- rhombohedral BiInTe₂ (No. 160): rSCAN volume of the conventional unit cell (hexagonal axes, Z = 3) 425.8 Å³
- InGaWO6 (P-31c): HSE06 volume of the conventional unit cell 205.3 Å³, number of formula units Z 2
- monoclinic AlIn₅As₃PSb₂ (No. 6): PET-OMAD-S (machine-learned potential) volume of the conventional unit cell (12 atoms) 346.3 Å³
- Tl3ZrBr7 (Cm): r²SCAN+rVV10 volume of the conventional unit cell 781.9 Å³, number of formula units Z 2
- trigonal InBP₂ (No. 156): PBEsol volume of the conventional unit cell (4 atoms) 70.86 Å³, volume per atom 17.71 Å³
- rhombohedral Co₇Mo₂Nb₄ (No. 160): PBEsol volume of the conventional unit cell (hexagonal axes, Z = 3) 501.6 Å³, volume per atom 12.86 Å³
- cubic TiYO₃ (No. 221): PBEsol volume of the conventional unit cell (Z = 1) 56.70 Å³, volume per atom 11.34 Å³
- W3Mo4 (I4/mmm): HSEsol volume of the conventional unit cell 214.3 Å³, number of formula units Z 2
- monoclinic BeB₃O₅F (No. 4): r2SCAN volume of the conventional unit cell (20 atoms) 159.2 Å³
- rhombohedral Bi₂SbTe (No. 166): PBEsol volume of the conventional unit cell (hexagonal axes) 381.1 Å³, number of formula units Z 3, volume per atom 31.76 Å³
- tetragonal Ni₈ThSi₄B (No. 140): r2SCAN volume of the conventional unit cell 662.5 Å³, number of atoms in the cell 56
- monoclinic Mo₃WSTe₇ (No. 6): r²SCAN+D3(BJ) volume of the conventional unit cell (12 atoms) 298.0 Å³
- Dy3Sc2S6 (C2/m): r2SCAN volume of the conventional unit cell (Z = 2) 468.2 Å³
- rhombohedral aluminum monoselenide (No. 166): r²SCAN+D3(BJ) volume of the conventional unit cell (hexagonal axes, Z = 6) 299.2 Å³, volume per atom 24.94 Å³
- In2CoAu3Sn3 (P3m1): PBEsol (remark: not the ground state) volume of the conventional unit cell 200.9 Å³, number of formula units Z 1, volume per atom 22.32 Å³
- α-gallium oxide: r²SCAN+D3(BJ)-ATM volume of the conventional unit cell (hexagonal axes, 30 atoms) 287.7 Å³